Calculated properties

compound; space group; functional; result
Sb8Se3; R-3m; r²SCAN+D4, with independent particles; "imaginary part of the film's refractive index at 193 nm 1.63; Re(ñ) of the film at 193 nm 0.84"
Sb2O2ClF; Pc; r²SCAN+rVV10 with the gap of HSE06, with independent particles; "imaginary part of the film's refractive index at 193 nm 1.27; Re(ñ) of the film at 193 nm 2.29"
Fe2MoAl; Fm-3m; r²SCAN, with independent particles; "imaginary part of the film's refractive index at 193 nm 1.86; Re(ñ) of the film at 193 nm 1.52; thickness needed to block 193 nm light to OD 3 59 nm"
thortveitite-type yttrium disilicate; -; r²SCAN with the gap of HSE06, with independent particles; "imaginary part of the film's refractive index at 193 nm 0.00; Re(ñ) of the film at 193 nm 1.94"
FeMoN2; P63/mmc; r²SCAN, with independent particles; "imaginary part of the film's refractive index at 193 nm 2.03; Re(ñ) of the film at 193 nm 2.34; thickness needed to block 193 nm light to OD 3 51 nm"
Mg2TiO2(BO3); Pbam; r²SCAN with the gap of HSE06, with independent particles; "imaginary part of the film's refractive index at 193 nm 0.01; Re(ñ) of the film at 193 nm 2.07"
ScCu4In; F-43m; r²SCAN, with independent particles; "imaginary part of the film's refractive index at 193 nm 1.94; Re(ñ) of the film at 193 nm 1.02; thickness needed to block 193 nm light to OD 3 58 nm"
SrMg2Ga2N4; P4/m; r²SCAN with the gap of HSE06, with independent particles; "imaginary part of the film's refractive index at 193 nm 1.15; Re(ñ) of the film at 193 nm 2.33"